{"compound": "SrCuScS3", "space_group": "P21/m", "method": "r2SCAN shifted to the HSE06 gap", "calculated absorption onset relative to the band gap [eV]": 0.87, "photon energy at which the direct absorption coefficient reaches 10 μm⁻¹ [eV]": 3.12, "589 nm absorption coefficient due to k-conserving transitions [per μm]": 0.61, "ideal solar cell efficiency η (thickness L = 0.5 μm, direct absorption) [%]": 11.5}
{"compound": "As1 Mg2 N1 Zn1", "space_group": "No. 123", "method": "r2SCAN shifted to the HSE06 gap", "calculated absorption onset relative to the band gap [eV]": 0.35, "photon energy at which the direct absorption coefficient reaches 10 μm⁻¹ [eV]": 2.38, "589 nm absorption coefficient due to k-conserving transitions [per μm]": 8.2, "ideal solar cell efficiency η (thickness L = 0.5 μm, direct absorption) [%]": 16.9}
{"compound": "Pm1 Rb2 Sm1 Te4", "space_group": "No. 10", "method": "r2SCAN+rVV10 shifted to the HSE06 gap", "remark": "4f levels left out", "calculated absorption onset relative to the band gap [eV]": 0.76, "photon energy at which the direct absorption coefficient reaches 10 μm⁻¹ [eV]": 2.77, "589 nm absorption coefficient due to k-conserving transitions [per μm]": 0.00, "ideal solar cell efficiency η (thickness L = 0.5 μm, direct absorption) [%]": 6.5}
{"compound": "Eu1 F6 Rb2", "space_group": "No. 164", "method": "r2SCAN shifted to the HSE06 gap", "calculated absorption onset relative to the band gap [eV]": 0.22, "photon energy at which the direct absorption coefficient reaches 10 μm⁻¹ [eV]": 2.69, "589 nm absorption coefficient due to k-conserving transitions [per μm]": 0.74, "ideal solar cell efficiency η (thickness L = 0.5 μm, direct absorption) [%]": 16.9}